## magnesium boride (MgB₄) [Pnma]
r²SCAN shifted to the HSE06 gap results
computed onset above band gap: 0.44 eV
onset of direct absorption at 10 per μm: 2.32 eV
direct absorption at 589 nm: 8.3 per μm
efficiency of an ideal solar cell 0.5 μm thick by direct absorption: 15.1 %

## CePtH5 [Imm2]
r²SCAN shifted to the HSE06 gap results
computed onset above band gap: 0.44 eV
onset of direct absorption at 10 per μm: 1.03 eV
direct absorption at 589 nm: 26 per μm
efficiency of an ideal solar cell 0.5 μm thick by direct absorption: 2.0 %

## Rb2Te [P63/mmc]
r²SCAN+rVV10 shifted to the HSE06 gap results
computed onset above band gap: 0.52 eV
onset of direct absorption at 10 per μm: 3.69 eV
direct absorption at 589 nm: 0.00 per μm
efficiency of an ideal solar cell 0.5 μm thick by direct absorption: 10.4 %

## Ti₂At₃Cl₃ [P6̄2m]
r²SCAN+rVV10 shifted to the HSE06 gap results
computed onset above band gap: 0.04 eV
onset of direct absorption at 10 per μm: 3.22 eV
direct absorption at 589 nm: 0.00 per μm
efficiency of an ideal solar cell 0.5 μm thick by direct absorption: 14.8 %

## LiCa2NpN4 [I4/mmm]
r²SCAN shifted to the HSE06 gap results
computed onset above band gap: 0.36 eV
onset of direct absorption at 10 per μm: 1.62 eV
direct absorption at 589 nm: 13 per μm
efficiency of an ideal solar cell 0.5 μm thick by direct absorption: 22.7 %

## Cs2NbI5Br [I4mm]
r²SCAN+rVV10 shifted to the HSE06 gap results
computed onset above band gap: 0.74 eV
onset of direct absorption at 10 per μm: 2.55 eV
direct absorption at 589 nm: 1.4 per μm
efficiency of an ideal solar cell 0.5 μm thick by direct absorption: 14.0 %

## thallium thulium yttrium sulfide (Tl₃Tm₂YS₆) [C2/m]
r²SCAN+rVV10 shifted to the HSE06 gap results
remark: 4f levels left out
computed onset above band gap: 1.39 eV
onset of direct absorption at 10 per μm: 3.69 eV
direct absorption at 589 nm: 0.00 per μm
efficiency of an ideal solar cell 0.5 μm thick by direct absorption: 1.2 %

## Au₂Ga₂Se₃S [C2]
r²SCAN shifted to the HSE06 gap results
computed onset above band gap: 0.18 eV
onset of direct absorption at 10 per μm: 2.92 eV
direct absorption at 589 nm: 0.00 per μm
efficiency of an ideal solar cell 0.5 μm thick by direct absorption: 12.5 %

## sodium osmium oxide (Na₆OsO₆) [R3̄]
r²SCAN shifted to the HSE06 gap results
computed onset above band gap: 0.02 eV
onset of direct absorption at 10 per μm: 1.51 eV
direct absorption at 589 nm: 0.00 per μm

## promethium copper sulfide (PmCu₃S₃) [R3̄]
r²SCAN shifted to the HSE06 gap results
remark: 4f levels left out
computed onset above band gap: 0.56 eV
onset of direct absorption at 10 per μm: 2.64 eV
direct absorption at 589 nm: 0.00 per μm
efficiency of an ideal solar cell 0.5 μm thick by direct absorption: 10.4 %

## barium silver bismuth selenide (BaAgBiSe₃) [P2₁/m]
r²SCAN+rVV10 shifted to the HSE06 gap results
computed onset above band gap: 0.64 eV
onset of direct absorption at 10 per μm: 2.75 eV
direct absorption at 589 nm: 0.84 per μm
efficiency of an ideal solar cell 0.5 μm thick by direct absorption: 16.5 %

## potassium silver telluride (KAgTe) [P6₃/mmc]
r²SCAN+rVV10 shifted to the HSE06 gap results
computed onset above band gap: 0.02 eV
onset of direct absorption at 10 per μm: 2.13 eV
direct absorption at 589 nm: 8.8 per μm
efficiency of an ideal solar cell 0.5 μm thick by direct absorption: 31.9 %

## Ba-Sr-Pt-Bi compound Ba₃SrPtBi₂ [Immm]
r²SCAN+rVV10 shifted to the HSE06 gap results
computed onset above band gap: 0.31 eV
onset of direct absorption at 10 per μm: 1.35 eV
direct absorption at 589 nm: 37 per μm
efficiency of an ideal solar cell 0.5 μm thick by direct absorption: 19.6 %

## sodium niobium fluoride (Na₅Nb₂F₁₃) [C2/m]
r²SCAN shifted to the HSE06 gap results
computed onset above band gap: 0.02 eV
onset of direct absorption at 10 per μm: 3.83 eV
direct absorption at 589 nm: 0.00 per μm
efficiency of an ideal solar cell 0.5 μm thick by direct absorption: 3.1 %

## MgCdSe2 [P3m1]
r²SCAN+rVV10 shifted to the HSE06 gap results
computed onset above band gap: 0.05 eV
onset of direct absorption at 10 per μm: 3.52 eV
direct absorption at 589 nm: 1.5 per μm
efficiency of an ideal solar cell 0.5 μm thick by direct absorption: 20.8 %

## silver mercury tin selenide (Ag₄Hg₃Sn₂Se₉) [P1]
r²SCAN+rVV10 shifted to the HSE06 gap results
computed onset above band gap: 0.08 eV
onset of direct absorption at 10 per μm: 2.07 eV
direct absorption at 589 nm: 11 per μm
efficiency of an ideal solar cell 0.5 μm thick by direct absorption: 29.2 %

## Rb₂OsCl₄F₂ [I4/mmm]
r²SCAN+rVV10 shifted to the HSE06 gap results
computed onset above band gap: 1.06 eV
onset of direct absorption at 10 per μm: 4.96 eV
direct absorption at 589 nm: 0.00 per μm
efficiency of an ideal solar cell 0.5 μm thick by direct absorption: 1.1 %

## strontium yttrium molybdenum oxide (Sr₂YMoO₆) [C2/m]
r²SCAN+U shifted to the HSE06 gap results
computed onset above band gap: 1.74 eV
onset of direct absorption at 10 per μm: 3.29 eV
direct absorption at 589 nm: 0.51 per μm
efficiency of an ideal solar cell 0.5 μm thick by direct absorption: 8.5 %

## LuCrOS₂ [C2/m]
r²SCAN shifted to the HSE06 gap results
computed onset above band gap: 0.83 eV
onset of direct absorption at 10 per μm: 2.59 eV
direct absorption at 589 nm: 0.066 per μm
efficiency of an ideal solar cell 0.5 μm thick by direct absorption: 10.5 %

## Mn2O3F [Amm2]
r²SCAN+U shifted to the HSE06 gap results
computed onset above band gap: 0.63 eV
onset of direct absorption at 10 per μm: 2.39 eV
direct absorption at 589 nm: 0.00 per μm
efficiency of an ideal solar cell 0.5 μm thick by direct absorption: 10.7 %

## sodium osmium bromide (Na₂OsBr₆) [P2₁/c]
r²SCAN+rVV10 shifted to the HSE06 gap results
computed onset above band gap: 0.03 eV
onset of direct absorption at 10 per μm: 1.62 eV
direct absorption at 589 nm: 7.2 per μm
efficiency of an ideal solar cell 0.5 μm thick by direct absorption: 29.2 %

## KLiPbSe2 [C2/m]
r²SCAN+rVV10 shifted to the HSE06 gap results
computed onset above band gap: 0.23 eV
onset of direct absorption at 10 per μm: 2.99 eV
direct absorption at 589 nm: 0.00 per μm
efficiency of an ideal solar cell 0.5 μm thick by direct absorption: 15.2 %

## PbAt₂ [R3̄m]
r²SCAN shifted to the HSE06 gap with spin–orbit coupling results
computed onset above band gap: 0.10 eV
onset of direct absorption at 10 per μm: 1.65 eV
direct absorption at 589 nm: 18 per μm
efficiency of an ideal solar cell 0.5 μm thick by direct absorption: 25.5 %

## C₁₇H₁₀F₄N₂ [P1̄]
r²SCAN+rVV10 shifted to the HSE06 gap results
computed onset above band gap: 0.03 eV
onset of direct absorption at 10 per μm: 3.22 eV
direct absorption at 589 nm: 0.00 per μm
efficiency of an ideal solar cell 0.5 μm thick by direct absorption: 5.6 %

## thallium uranium oxide (Tl₂U₂O₇) [C2/m]
r²SCAN shifted to the HSE06 gap with spin–orbit coupling results
computed onset above band gap: 0.20 eV
onset of direct absorption at 10 per μm: 3.69 eV
direct absorption at 589 nm: 0.00 per μm
efficiency of an ideal solar cell 0.5 μm thick by direct absorption: 5.9 %

## NaSr2BiS4 [Imma]
r²SCAN+rVV10 shifted to the HSE06 gap results
computed onset above band gap: 0.17 eV
onset of direct absorption at 10 per μm: 3.52 eV
direct absorption at 589 nm: 0.00 per μm
efficiency of an ideal solar cell 0.5 μm thick by direct absorption: 6.8 %

## cerium osmium phosphide (CeOsP₂) [R3̄m]
r²SCAN shifted to the HSE06 gap results
computed onset above band gap: 0.56 eV
onset of direct absorption at 10 per μm: 1.06 eV
direct absorption at 589 nm: 86 per μm
efficiency of an ideal solar cell 0.5 μm thick by direct absorption: 8.2 %

## lithium hafnium sulfide (Li₄Hf₃S₈) [R3̄m]
r²SCAN shifted to the HSE06 gap results
computed onset above band gap: 0.03 eV
onset of direct absorption at 10 per μm: 3.14 eV
direct absorption at 589 nm: 0.00 per μm
efficiency of an ideal solar cell 0.5 μm thick by direct absorption: 18.0 %

## La4N2S3 [Pnnm]
r²SCAN shifted to the HSE06 gap results
computed onset above band gap: 0.67 eV
onset of direct absorption at 10 per μm: 3.31 eV
direct absorption at 589 nm: 0.00 per μm
efficiency of an ideal solar cell 0.5 μm thick by direct absorption: 7.1 %

## silver gold sulfide (AgAuS₄) [P2/c]
r²SCAN shifted to the HSE06 gap results
computed onset above band gap: 0.54 eV
onset of direct absorption at 10 per μm: 1.67 eV
direct absorption at 589 nm: 43 per μm
efficiency of an ideal solar cell 0.5 μm thick by direct absorption: 17.5 %

## La₂CBr₂ [R3̄m]
r²SCAN+rVV10 shifted to the HSE06 gap results
computed onset above band gap: 0.03 eV
onset of direct absorption at 10 per μm: 1.32 eV
direct absorption at 589 nm: 17 per μm
efficiency of an ideal solar cell 0.5 μm thick by direct absorption: 30.6 %

## silver copper manganese oxide (Ag₂CuMnO₄) [P2/m]
r²SCAN+U shifted to the HSE06 gap results
computed onset above band gap: 0.51 eV
onset of direct absorption at 10 per μm: 2.94 eV
direct absorption at 589 nm: 0.13 per μm
efficiency of an ideal solar cell 0.5 μm thick by direct absorption: 14.6 %